## tetragonal CaPtCuGe2 (I-4m2, #119)
r²SCAN results
bandwidth of hyperbolic dispersion: 0.00 eV
mean imaginary dielectric constant ε₂ due to interband transitions at wavelengths of 800 to 2500 nm: 22

## orthorhombic Ti2IrCu (Cmcm, #63)
r²SCAN results
bandwidth of hyperbolic dispersion: 0.00 eV
mean imaginary dielectric constant ε₂ due to interband transitions at wavelengths of 800 to 2500 nm: 41

## tetragonal Ta5Mo4Au (P4/mmm, #123)
r²SCAN results
bandwidth of hyperbolic dispersion: 0.00 eV
mean imaginary dielectric constant ε₂ due to interband transitions at wavelengths of 800 to 2500 nm: 51

## Sc4PdAu3 (Pmmm)
r²SCAN results
bandwidth of hyperbolic dispersion: 0.00 eV
mean imaginary dielectric constant ε₂ due to interband transitions at wavelengths of 800 to 2500 nm: 14

## hexagonal BaMg3Ag (P6_3/mmc, #194)
r²SCAN results
bandwidth of hyperbolic dispersion: 0.00 eV
mean imaginary dielectric constant ε₂ due to interband transitions at wavelengths of 800 to 2500 nm: 30

## trigonal Sr3Fe2GaO9 (P-3m1, #164)
r2SCAN+U results
bandwidth of hyperbolic dispersion: 0.00 eV
mean imaginary dielectric constant ε₂ due to interband transitions at wavelengths of 800 to 2500 nm: 12

## monoclinic La3Y2ScTe6 (C2/m, #12)
r2SCAN+rVV10 results
bandwidth of hyperbolic dispersion: 0.00 eV
mean imaginary dielectric constant ε₂ due to interband transitions at wavelengths of 800 to 2500 nm: 5.0

## Mg6ZnAl (P-6m2)
r²SCAN results
bandwidth of hyperbolic dispersion: 0.00 eV
mean imaginary dielectric constant ε₂ due to interband transitions at wavelengths of 800 to 2500 nm: 80

## orthorhombic SrPd2In5 (Immm, #71)
r²SCAN results
bandwidth of hyperbolic dispersion: 0.00 eV
mean imaginary dielectric constant ε₂ due to interband transitions at wavelengths of 800 to 2500 nm: 43